Computed values

According to r2SCAN+rVV10 with HSE06 band edges, GaAgSiSe₄ (space group I4̄, tetragonal) has a p-type doping limit above the VBM of 0.21 eV and an n-type doping limit (E_CBM − EF) of 1.17 eV.
According to r2SCAN+rVV10 with HSE06 band edges, SrAs (space group P6̄2m, hexagonal) has a p-type doping limit above the VBM of -0.75 eV.
According to r2SCAN+rVV10 with HSE06 band edges, Ga₄Sb₃As (space group I4̄2m, tetragonal) has a p-type doping limit above the VBM of -0.86 eV and an n-type doping limit (E_CBM − EF) of -0.28 eV.
At the r2SCAN with HSE06 band edges level, Sc₂BaSi₃O₁₀ (space group P2₁/m, monoclinic) (remark: only lower bounds) shows a p-type doping limit above the VBM of 1.48 eV and an n-type doping limit (E_CBM − EF) of 1.07 eV.